compound	space group	method	result
Hf₃ZrBi₂As₂	P3m1	DFT (r2SCAN)	volume of the unit cell 180.7 Å³; number of formula units Z 1
pyrite-type NiS₂	Pa-3	DFT (PBE)	volume of the unit cell 177.6 Å³; number of atoms in the cell 12
stannite Cu₂CdGeSe₄	I-42m	DFT (PBEsol)	volume of the unit cell 363.3 Å³; number of atoms in the cell 16; volume per atom 22.71 Å³
beta-Y₂Si₂O₇	C2/m	DFT (LDA)	volume of the unit cell (22 atoms) 277.4 Å³
ordered K₂NaAs₀.₅P₀.₅	P-6m2	DFT (r2SCAN)	volume of the unit cell (8 atoms) 250.2 Å³
Cs2Sb2SeTe3	P1	DFT (PBEsol)	volume of the unit cell (8 atoms) 348.3 Å³
PtSeS	P3m1	r2SCAN+rVV10	volume of the unit cell 59.46 Å³; number of atoms in the cell 3
PbZnS₂	I-42d	hybrid DFT (HSE06)	volume of the unit cell 392.5 Å³; number of formula units Z 4
SnGeSi	Pmm2	DFT (PBEsol)	volume of the unit cell 304.3 Å³; number of atoms in the cell 12; volume per atom 25.36 Å³
InB₂AsSb₂	P3m1	hybrid DFT (HSE06)	volume of the unit cell (6 atoms) 128.1 Å³
Ag₃AuTe₂	R32	PET-OMat-S (machine-learned potential)	volume of the unit cell (hexagonal axes) 541.6 Å³; number of formula units Z 3
Ba₂Ag₂O₃	C2/m	DFT (PBEsol)	volume of the unit cell 308.8 Å³; number of atoms in the cell 14
AlPO₄	Cmcm	MS1	volume of the unit cell (Z = 4) 234.9 Å³
Co₂PtNi₂	R-3m	DFT (PBEsol)	volume of the unit cell (hexagonal axes) 174.8 Å³; number of atoms in the cell 15
Al₇N₂P₂As₃	Cm	hybrid DFT (HSE06)	volume of the unit cell 497.2 Å³; number of atoms in the cell 28; volume per atom 17.76 Å³
Sr₂₄TaW₇O₄₈	P-1	r2SCANh	volume of the unit cell 1142 Å³; number of atoms in the cell 80
Rb2CaZnF6	Fm-3m	DFT (PBEsol)	volume of the unit cell 619.6 Å³; number of formula units Z 4; volume per atom 15.49 Å³
Pd₃HgC	Pm-3m	DFT (r2SCAN)	volume of the unit cell 72.87 Å³; number of atoms in the cell 5; volume per atom 14.57 Å³
BiNiO3	R3	r2SCAN+U	volume of the unit cell (hexagonal axes) 369.3 Å³; number of atoms in the cell 30; volume per atom 12.31 Å³
ordered Cu₄Zn₀.₅Cd₀.₅O₅	R-3m	DFT (PBE)	volume of the unit cell (hexagonal axes) 601.5 Å³; number of atoms in the cell 60
SrY₂S₄	Cmcm	DFT (r2SCAN)	volume of the unit cell (Z = 4) 694.7 Å³
HgGaCl4	P-1	rev-vdW-DF2	volume of the unit cell (Z = 2) 322.4 Å³; volume per atom 26.87 Å³
BaCaAl₂O₅	Cm	DFT (PBEsol)	volume of the unit cell 445.4 Å³; number of atoms in the cell 36
Fe₃Co₂Ni	P4/mmm	SevenNet-l3i5 (machine-learned potential)	volume of the unit cell 68.84 Å³; number of atoms in the cell 6